According to r2SCAN+U, samarium chromite (SmCrO₃) in Pnma has a field gradient Vzz (Cr) of 0.58 ×10²¹ V/m², a field gradient's asymmetry (Cr) of 0.88, a quadrupole coupling size (Cr) of 2.10 MHz and a highest NQR line (Cr) of 1.18 MHz.

At the r2SCAN+rVV10 level, FrKNaBi intermetallic in P3̄m1 shows a field gradient Vzz (Fr) of -0.93 ×10²¹ V/m², a field gradient's asymmetry (Fr) of 0.00, a field gradient Vzz (K) of -0.57 ×10²¹ V/m², a field gradient's asymmetry (K) of 0.00, a quadrupole coupling size (K) of 0.836 MHz and a highest NQR line (K) of 0.418 MHz.

At the r2SCAN+rVV10 level, TaP₄S₅Cl₅ in P1̄ shows a field gradient Vzz (Ta) of 16.6 ×10²¹ V/m², a field gradient's asymmetry (Ta) of 0.18, a quadrupole coupling size (Ta) of 1272 MHz and a highest NQR line (Ta) of 272 MHz.

According to r²SCAN, Ti₃FeRh₂ intermetallic in Cmmm has a field gradient Vzz (Fe) of -2.23 ×10²¹ V/m², a field gradient's asymmetry (Fe) of 0.13, a field gradient Vzz (Rh) of 1.68 ×10²¹ V/m² and a field gradient's asymmetry (Rh) of 0.70.

According to r²SCAN, Rb2K2RuO4 in C2/m has a field gradient Vzz (O) of -2.09 ×10²¹ V/m², a field gradient's asymmetry (O) of 0.24, a quadrupole coupling size (O) of 1.30 MHz and a highest NQR line (O) of 0.384 MHz.

At the r2SCAN+rVV10 level, RbH₂TeCl₈ in P1̄ shows a field gradient Vzz (Rb) of -4.63 ×10²¹ V/m², a field gradient's asymmetry (Rb) of 0.75, a quadrupole coupling size (Rb) of 15.0 MHz, a highest NQR line (Rb) of 8.14 MHz, a field gradient Vzz (H) of 2.22 ×10²¹ V/m² and a field gradient's asymmetry (H) of 0.02.

At the r²SCAN level, CuNbSe2 in P63mc shows a field gradient Vzz (Cu) of -4.19 ×10²¹ V/m², a field gradient's asymmetry (Cu) of 0.00, a quadrupole coupling size (Cu) of 22.3 MHz, a highest NQR line (Cu) of 11.1 MHz, a field gradient Vzz (Nb) of -3.17 ×10²¹ V/m² and a field gradient's asymmetry (Nb) of 0.00.

According to r²SCAN, CoRh₂Al₄ intermetallic in P4/mmm has a field gradient Vzz (Al) of 1.41 ×10²¹ V/m², a field gradient's asymmetry (Al) of 0.71, a quadrupole coupling size (Al) of 5.01 MHz and a highest NQR line (Al) of 1.39 MHz.

According to r²SCAN, TiNi₂Ir intermetallic in P4/mmm has a field gradient Vzz (Ti) of 1.92 ×10²¹ V/m², a field gradient's asymmetry (Ti) of 0.00, a quadrupole coupling size (Ti) of 11.4 MHz, a highest NQR line (Ti) of 2.45 MHz, a field gradient Vzz (Ni) of 2.00 ×10²¹ V/m² and a field gradient's asymmetry (Ni) of 0.92.

At the r2SCAN+rVV10 level, C₁₈H₂₀Ag₂N₈ in P1̄ shows a field gradient Vzz (Ag) of -34.5 ×10²¹ V/m² and a field gradient's asymmetry (Ag) of 0.06.

At the r²SCAN level, scandium aluminum carbide (ScAl₃C₃) in P6₃/mmc shows a field gradient Vzz (Sc) of -0.157 ×10²¹ V/m², a field gradient's asymmetry (Sc) of 0.00, a quadrupole coupling size (Sc) of 0.834 MHz and a highest NQR line (Sc) of 0.179 MHz.

According to r2SCAN+rVV10, rubidium actinium uranium telluride (Rb₃Ac₃UTe₈) in R3̄m has a field gradient Vzz (Rb) of -2.36 ×10²¹ V/m², a field gradient's asymmetry (Rb) of 0.20, a quadrupole coupling size (Rb) of 7.61 MHz, a highest NQR line (Rb) of 3.83 MHz, a field gradient Vzz (Ac) of 8.80 ×10²¹ V/m² and a field gradient's asymmetry (Ac) of 0.16.